Simulation summary

DFT-HSE06 predicts that Rb2AuI3Br2 [P-1] has a cell volume of 347.9 Å³ and a number of formula units Z of 1.
DFT-r2SCAN gives BeZn₃Se₄ [P-43m] a cell volume of 170.0 Å³ and a number of formula units Z of 1.
r²SCAN+D3(BJ) gives HfTiS₆ [Pm] a cell volume of 155.5 Å³, a number of formula units Z of 1 and a volume per atom of 19.44 Å³.
DFT-PBEsol predicts that SrPb₃ [Pm-3m] has a cell volume (4 atoms) of 120.2 Å³.
WC predicts that Ag₂BiScSe₄ [Amm2] has a cell volume of 432.7 Å³ and a number of atoms in the cell of 16.
DFT-r2SCAN predicts that NiRh₃Pt₄ [I4/mmm] has a cell volume (Z = 2) of 228.2 Å³.
DFT-PBE gives ZrCu₄Cd [F-43m] a cell volume (Z = 4) of 354.0 Å³.
PET-OMat-S (machine-learned potential) gives Ga3AlP2As2 [Cm] a cell volume (16 atoms) of 356.1 Å³.
DFT-PBE predicts that NaBi₂ [Fd-3m] has a cell volume of 836.1 Å³, a number of formula units Z of 8 and a volume per atom of 34.84 Å³.
DFT-HSE06 predicts that Ti3NbMoAl3 [P4mm] has a cell volume (Z = 1) of 129.1 Å³.
r²SCAN+rVV10 gives Tl₃LaNd₂Te₆ [C2/m] a cell volume of 872.4 Å³ and a number of formula units Z of 2.
DFT-PBEsol gives TaW2 [Cmme] a cell volume (12 atoms) of 194.9 Å³.